## TaGaB [Cmcm]
r²SCAN results
cell volume V: 150.1 Å³
number of atoms in the cell: 12

## hexagonal CuAgLa2Si2 [P-6m2]
WC results
unit cell volume (6 atoms): 131.6 Å³